First-principles data

r2SCAN+U run on Fe4 Mg1 O36 P12 (space group P1) finished: C11 = 134 GPa, C12 = 54.8 GPa, C13 = 53.6 GPa, C22 = 166 GPa, C23 = 44.7 GPa, C33 = 139 GPa
r2SCAN+U and HSE06 run on double perovskite CaFeTi₂O₆ (remark: has imaginary modes) finished: high-frequency dielectric constant = 5.57, refractive index n = 2.36, linear birefringence = 0.026, reflectance in the transparent region below the gap = 0.164, electronic polarizability = 15.3 Å³ per formula unit, ωLO,max = 780 1/cm
r2SCAN run on Au1 Ca4 Pd3 (space group P4/mmm) finished: unscreened Drude plasma energy = 4.63 eV, lowest plasmon energy = 10.08 eV, −ε′/ε″ (633 nm) = 1.4, fraction of incident sunlight absorbed by an opaque specimen = 31 %, luminous transmittance T_lum for a 10 nm thin film = 46 %, hyperbolic spectral bandwidth Δ(ħω) = 0.00 eV
PBEsol run on Bi2 Cr2 Ra1 (space group I4/mmm), +1% equibiaxial strain in (110) finished: N(E) within ~0.2 eV of EF = 0.625 states/eV per atom, maximum spin magnetic moment on a single atom = 3.471 μB, strain energy per atom = 0.998 meV atom⁻¹, mean in-plane stress σ∥ (positive = tensile) = 0.611 GPa